Simulation summary

DFT (r2SCAN) predicts that MgZr₃Co₄ in R3̄m, rhombohedral has a volume-normalized absorption cross section of a small nanosphere in water (400–700 nm) of 10 μm²/μm³ and a volume-normalized absorption cross section of a small nanosphere in water (700–1350 nm) of 5.7 μm²/μm³.

DFT (r2SCAN) gives Sr3Pd7B2 in R-3m a volume-normalized absorption cross section of a small nanosphere in water (400–700 nm) of 21 μm²/μm³ and a volume-normalized absorption cross section of a small nanosphere in water (700–1350 nm) of 6.3 μm²/μm³.

DFT (r2SCAN) gives Sr2CuAu4Ga3 in P-4m2 a volume-normalized absorption cross section of a small nanosphere in water (400–700 nm) of 24 μm²/μm³ and a volume-normalized absorption cross section of a small nanosphere in water (700–1350 nm) of 4.7 μm²/μm³.

DFT (r2SCAN) predicts that ScIr5P in P4/mmm has a volume-normalized absorption cross section of a small nanosphere in water (400–700 nm) of 11 μm²/μm³ and a volume-normalized absorption cross section of a small nanosphere in water (700–1350 nm) of 4.5 μm²/μm³.

DFT (r2SCAN) predicts that Nb₆VW₂ in C2/m, monoclinic has a volume-normalized absorption cross section of a small nanosphere in water (400–700 nm) of 12 μm²/μm³ and a volume-normalized absorption cross section of a small nanosphere in water (700–1350 nm) of 4.4 μm²/μm³.

DFT (r2SCAN) gives CaScIn₂ in Fm3̄m, cubic a volume-normalized absorption cross section of a small nanosphere in water (400–700 nm) of 13 μm²/μm³ and a volume-normalized absorption cross section of a small nanosphere in water (700–1350 nm) of 6.8 μm²/μm³.

DFT (r2SCAN) gives MnNiGa₂ in P4/mmm, tetragonal a volume-normalized absorption cross section of a small nanosphere in water (400–700 nm) of 17 μm²/μm³ and a volume-normalized absorption cross section of a small nanosphere in water (700–1350 nm) of 7.2 μm²/μm³.

DFT (r2SCAN) gives BaNi₂Ga in R3̄m, rhombohedral a volume-normalized absorption cross section of a small nanosphere in water (400–700 nm) of 22 μm²/μm³ and a volume-normalized absorption cross section of a small nanosphere in water (700–1350 nm) of 7.2 μm²/μm³.

DFT (r2SCAN) predicts that Sr3RhGe3 in Cmcm has a volume-normalized absorption cross section of a small nanosphere in water (400–700 nm) of 18 μm²/μm³ and a volume-normalized absorption cross section of a small nanosphere in water (700–1350 nm) of 5.2 μm²/μm³.

DFT (r2SCAN) gives Sc₆WSb₂ in P6̄2m, hexagonal a volume-normalized absorption cross section of a small nanosphere in water (400–700 nm) of 16 μm²/μm³ and a volume-normalized absorption cross section of a small nanosphere in water (700–1350 nm) of 4.0 μm²/μm³.

DFT (r2SCAN) gives Sc₃Pd₂Cu in P3̄m1, trigonal a volume-normalized absorption cross section of a small nanosphere in water (400–700 nm) of 30 μm²/μm³ and a volume-normalized absorption cross section of a small nanosphere in water (700–1350 nm) of 6.9 μm²/μm³.

DFT (r2SCAN) predicts that Ti₄PdIn in P4/mmm, tetragonal has a volume-normalized absorption cross section of a small nanosphere in water (400–700 nm) of 14 μm²/μm³ and a volume-normalized absorption cross section of a small nanosphere in water (700–1350 nm) of 4.0 μm²/μm³.

DFT (r2SCAN) predicts that CoRhGa₂ in P4/mmm, tetragonal has a volume-normalized absorption cross section of a small nanosphere in water (400–700 nm) of 16 μm²/μm³ and a volume-normalized absorption cross section of a small nanosphere in water (700–1350 nm) of 6.2 μm²/μm³.

DFT (r2SCAN) predicts that Mg₃Ag₂In in P4/mmm, tetragonal has a volume-normalized absorption cross section of a small nanosphere in water (400–700 nm) of 9.3 μm²/μm³ and a volume-normalized absorption cross section of a small nanosphere in water (700–1350 nm) of 1.7 μm²/μm³.

DFT (r2SCAN) predicts that La₂Rh₂Si in C2/c, monoclinic has a volume-normalized absorption cross section of a small nanosphere in water (400–700 nm) of 13 μm²/μm³ and a volume-normalized absorption cross section of a small nanosphere in water (700–1350 nm) of 4.6 μm²/μm³.

DFT (r2SCAN) predicts that WIr₃Ga₂ in P4/mmm, tetragonal has a volume-normalized absorption cross section of a small nanosphere in water (400–700 nm) of 13 μm²/μm³ and a volume-normalized absorption cross section of a small nanosphere in water (700–1350 nm) of 4.9 μm²/μm³.

DFT (r2SCAN) gives La₆Mg₂FeCo in R3m, rhombohedral a volume-normalized absorption cross section of a small nanosphere in water (400–700 nm) of 20 μm²/μm³ and a volume-normalized absorption cross section of a small nanosphere in water (700–1350 nm) of 6.2 μm²/μm³.

DFT (r2SCAN) gives YPdPtZn in R3m, rhombohedral a volume-normalized absorption cross section of a small nanosphere in water (400–700 nm) of 21 μm²/μm³ and a volume-normalized absorption cross section of a small nanosphere in water (700–1350 nm) of 5.3 μm²/μm³.

DFT (r2SCAN) gives Y3NbPt12 in P4/mmm a volume-normalized absorption cross section of a small nanosphere in water (400–700 nm) of 8.0 μm²/μm³ and a volume-normalized absorption cross section of a small nanosphere in water (700–1350 nm) of 2.9 μm²/μm³.

DFT (r2SCAN) gives ScNi2In in Pmma a volume-normalized absorption cross section of a small nanosphere in water (400–700 nm) of 17 μm²/μm³ and a volume-normalized absorption cross section of a small nanosphere in water (700–1350 nm) of 5.0 μm²/μm³.